Simulation summary

LaUCd2Sb2O2 [P4mm] was studied in r2SCAN, where its net moment equals 0.4 μB per atom.
Within r²SCAN+U, CoTi(PO4)2 [P-1] is found to have a highest phonon frequency of 1296 cm-1, a highest longitudinal phonon frequency at gamma of 1294 cm-1, a mean phonon frequency of 495 cm-1, a Debye temperature of the mean phonon frequency of 950 K, a widest phonon gap of 190 cm-1 and a zero point energy of 92.1 meV/atom.
Within r²SCAN+U, a (111) slab of CrCaBaF<sub>7</sub> [P2/c] (terminated by F (out of 3 F), with 4 F, 2 F (out of 3 F) and CrF beneath, from the bulk band edges) is found to have a surface electron affinity of 3.2 eV.
NpOCl4 [I4/m] was studied in r²SCAN+rVV10, where its energy of formation equals -1.9 eV per atom.